When FeNiZn2 (P4/mmm) is calculated with DFT (r2SCAN), the field gradient Vzz (Fe) is 6.14 ×10²¹ V/m², the field gradient's asymmetry (Fe) is 0.00, the field gradient Vzz (Ni) is 2.95 ×10²¹ V/m², the field gradient's asymmetry (Ni) is 0.00, the quadrupole coupling size (Ni) is 11.6 MHz and the highest NQR line (Ni) is 5.78 MHz.
We ran DFT (r2SCAN) on Hf$_3$NbZn$_8$ (No. 160) and found that its energy of formation is -0.27 eV/atom.
We ran r2SCAN shifted to the HSE06 gap on CaYCuS3 (Pnma) and found that its calculated onset above band gap is 0.56 eV, its onset of direct absorption at 10 per μm is 3.56 eV, its direct absorption at 589 nm is 0.016 per μm and its efficiency of an ideal solar cell 0.5 μm thick by direct absorption is 9.4 %.
When Sc$_3$FeSe$_6$ (No. 148) is calculated with PBEsol+SOC, the net moment is 0.39 μB/atom.
We ran hybrid DFT (HSE06) on thallium(I) orthovanadate (No. 173) and found that its calculated least direct gap is 3.48 eV.
We ran DFT (r2SCAN) on Sr$_2$GaSnS$_5$ (No. 36) and found that its plasma frequency is 1.76 eV, its rms Fermi velocity is 2.63 ×10⁵ m/s, its resistivity times mean free path is 44.2 ×10⁻¹⁶ Ω m², its lowest plasma frequency is 1.34 eV, its highest plasma frequency is 2.27 eV and its resistivity times mean free path along best axis is 25.2 ×10⁻¹⁶ Ω m².
We ran DFT (r2SCAN) on half-Heusler MnPdSb and found that its sizes of spin moments (with spin-orbit coupling, Mn) is 4.18 μB and its net spin moment (with spin-orbit coupling) is 4.21 μB per formula unit.
We ran Slack's formula on r2SCAN's elastic constants on MgGeP2 (I-42d) and found that its lattice thermal conductivity at 300 K by Slack's formula is 6.5 W/(m K).
When Y$_2$TeO$_6$ (No. 150) is calculated with DFT (r2SCAN), the electron density of states mass is 0.83 m_e, the effective density of conduction states at 300 K is 1.9e+19 per cm³, the distance to the next conduction band is 0.11 eV, the hole mass is 7.4 m_e, the hole density of states mass is 7.7 m_e and the effective density of valence states at 300 K is 5.4e+20 per cm³.
When a defect pair of a P-for-N substitution and the N self-interstitial in gallium nitride is calculated with hybrid DFT (HSE06) (remark: P_N–N_i(+5) has rearranged away from the named sites; P_N–N_i(+5) may not be converged; the host may rearrange around P_N–N_i(+5)), the binding energy (positive if they attract) (Fermi level at the valence band's top) is 3.31 eV.
We ran r2SCAN+rVV10 on CmTlPo$_2$ (No. 166) and found that its mean electron mass is 0.65 m_e.
When RbTlCdF$_4$ (No. 107) is calculated with DFT (r2SCAN), the mean electron mass is 0.59 m_e.
When Cs2NiF5 (P4/mmm) is calculated with MS1, the calculated band gap is 1.63 eV.
We ran DFT (r2SCAN) on Nb$_2$V$_3$Al (No. 194) and found that its nearest neighbours (V–V) is 2.39 Å, its nearest neighbours (V–Al) is 2.62 Å and its nearest neighbours (Nb–Al) is 2.89 Å.
When SrBi (No. 123) is calculated with r2SCAN+rVV10, the absorption of a small sphere in water (400 to 700 nm) is 25 μm²/μm³ and the absorption of a small sphere in water (700 to 1350 nm) is 5.3 μm²/μm³.
We ran r2SCAN+rVV10 on CdCl2-type cadmium bromide and found that its percent change of axes for 1 percent of volume (a) is 0.17 and its percent change of axes for 1 percent of volume (c) is 0.67.